When Rb3AgS2 in Ibam is calculated with r²SCAN+rVV10 shifted to the HSE06 gap, the refractive index in the long-wavelength limit is 1.87, the optical dielectric constant is 3.51, the real part of the complex refractive index at 589 nm is 1.95, the Δn (long-wavelength limit) is 0.084, the Δn at 589 nm is 0.102 and the Abbe number is 14.
We ran r²SCAN shifted to the HSE06 gap on F6 K1 Re1 Tl1 in P3̄1c, no. 163 and found that its refractive index in the long-wavelength limit is 1.57, its optical dielectric constant is 2.48, its real part of the complex refractive index at 589 nm is 1.59, its Δn (long-wavelength limit) is 0.014, its Δn at 589 nm is 0.014 and its Abbe number is 43.
When C₁₀H₁₆N₈O₃ in I4₁, no. 80 is calculated with r²SCAN+rVV10 shifted to the HSE06 gap, the refractive index in the long-wavelength limit is 1.74, the optical dielectric constant is 3.03, the real part of the complex refractive index at 589 nm is 1.79, the Δn (long-wavelength limit) is 0.226, the Δn at 589 nm is 0.270 and the Abbe number is 21.
We ran r²SCAN shifted to the HSE06 gap on Au1 N1 Sr2 in R3̄m, no. 166 and found that its refractive index in the long-wavelength limit is 2.99, its optical dielectric constant is 8.94, its real part of the complex refractive index at 589 nm is 3.67, its Δn (long-wavelength limit) is 0.012, its Δn at 589 nm is 0.497 and its optical absorption edge at 1 μm⁻¹ (direct transitions only) is 1.21 eV.
When As1 Ge1 Te1 in Pnna, no. 52 is calculated with r²SCAN+rVV10 shifted to the HSE06 gap, the refractive index in the long-wavelength limit is 3.24, the optical dielectric constant is 10.5, the real part of the complex refractive index at 589 nm is 3.89, the Δn (long-wavelength limit) is 0.155, the Δn at 589 nm is 0.369 and the optical absorption edge at 1 μm⁻¹ (direct transitions only) is 1.79 eV.
When Al1 B1 Cu2 Se4 in I4̄, no. 82 is calculated with r²SCAN shifted to the HSE06 gap, the refractive index in the long-wavelength limit is 2.66, the optical dielectric constant is 7.09, the real part of the complex refractive index at 589 nm is 2.86, the Δn (long-wavelength limit) is 0.012, the Δn at 589 nm is 0.007 and the optical absorption edge at 1 μm⁻¹ (direct transitions only) is 2.79 eV.
When anatase HfO₂ is calculated with r²SCAN shifted to the HSE06 gap, the refractive index in the long-wavelength limit is 1.92, the optical dielectric constant is 3.68, the real part of the complex refractive index at 589 nm is 1.95, the Δn (long-wavelength limit) is 0.004, the Δn at 589 nm is 0.006 and the Abbe number is 48. In the lab, HfO2 (phase not stated) shows a refractive index of 2.08 (at 480 nm) and an electronic permittivity of 4 (refractive index squared).
We ran r²SCAN+rVV10 shifted to the HSE06 gap on F6 Hf1 Hg3 Te2 in P3̄m1, no. 164 and found that its refractive index in the long-wavelength limit is 2.29, its optical dielectric constant is 5.25, its real part of the complex refractive index at 589 nm is 2.47, its Δn (long-wavelength limit) is 0.117, its Δn at 589 nm is 0.142 and its Abbe number is 9.2.